Computed values

In2Mn2O7 [Fd-3m] by r2SCAN+U -> shear modulus 110 GPa, Young's modulus 282 GPa
ScTeSe4 [C2/m] by r2SCAN+rVV10 -> unscreened plasma energy of free electrons 2.55 eV, least unscreened plasma energy over polarisations 2.06 eV, lowest plasmon 7.24 eV, sunlight absorbed by an opaque piece 64 %, daylight through a 10 nm film 40 %, width of hyperbolic range 0.00 eV